DFT results

monoclinic ZrNiSi₄ (space group #13) | DFT-PBEsol | unit cell volume 181.5 Å³ | number of atoms in the cell 12
NO2 (space group P21/m) | r2SCAN+D4 | unit cell volume 160.1 Å³ | number of formula units Z 4 | volume per atom 13.34 Å³
monoclinic Na₄Co₅S₁₀ (space group #12) | DFT (r2SCAN) | unit cell volume (38 atoms) 638.8 Å³ | volume per atom 16.81 Å³
monoclinic InAl₂As₂Sb (space group #6) | PBEsol+D3 | unit cell volume (12 atoms) 310.8 Å³ | volume per atom 25.90 Å³
rhombohedral LaTi₂FeO₆ (space group #146) | PET-OMat-S (machine-learned potential) | unit cell volume (hexagonal axes) 353.3 Å³ | number of atoms in the cell 30 | volume per atom 11.78 Å³
hexagonal Li₃Sr₃P₂Sb (space group #189) | vdW-DF2 | unit cell volume 229.9 Å³ | number of atoms in the cell 9
monoclinic ScPb₂BiO₆ (space group #14) | DFT-PBEsol | unit cell volume (Z = 2) 278.7 Å³
monoclinic CaAl₄O₇ (space group #15) | DFT (r2SCAN) | unit cell volume (48 atoms) 593.3 Å³